RuAuZn2 (Fm-3m); LDA; unit-cell volume (Z = 4) 217.1 Å³
lithium thioantimonate (Li₃SbS₄) (I4/mmm, #139); r2SCAN; unit-cell volume (16 atoms) 282.0 Å³
B2 RuTi (Pm-3m); PW91; unit-cell volume (Z = 1) 29.25 Å³; volume per atom 14.63 Å³
IrRu₂ (P-3m1, #164); MACE-MPA-0 (machine-learned potential); unit-cell volume (Z = 2) 84.33 Å³
Zr₂SrBaO₆ (Pmm2, #25); PBE; unit-cell volume (10 atoms) 148.9 Å³
Np₃K₄RbO₁₂ (Im-3m, #229); r2SCAN; unit-cell volume (Z = 2) 674.8 Å³
Rb5KF6 (C2/m); r2SCAN; unit-cell volume 522.5 Å³; number of formula units Z 2
Co10NiPtAl4 (Imm2); EAM (force field); unit-cell volume (Z = 2) 396.6 Å³
Cd₂Pb₂Se₃S (I4/mmm, #139); LDA; unit-cell volume 383.1 Å³; number of formula units Z 2
Cu₂TeI₆ (R-3, #148); BEEF-vdW; unit-cell volume (hexagonal axes, 27 atoms) 1108 Å³; volume per atom 41.04 Å³
Nb₆TiZr₂ (Fmmm, #69); PBEsol; unit-cell volume (Z = 4) 661.6 Å³; volume per atom 18.38 Å³
Al₂Ni₂LaMg (P-3m1, #164); MACE-MPA-0 (machine-learned potential); unit-cell volume 111.6 Å³; number of atoms in the cell 6; volume per atom 18.60 Å³
PtRhFe (I4mm, #107); MS-B86bl (remark: not the ground state); unit-cell volume (Z = 2) 81.80 Å³; volume per atom 13.63 Å³
Bi₃AlSc₂ (P-6m2, #187); PBE; unit-cell volume 166.8 Å³; number of formula units Z 1
Cs2AgAu (Fm-3m); r2SCAN+rVV10; unit-cell volume 617.4 Å³; number of atoms in the cell 16; volume per atom 38.59 Å³
Au₄Ti (I4/m, #87); PET-OMAD-S (machine-learned potential); unit-cell volume 164.6 Å³; number of atoms in the cell 10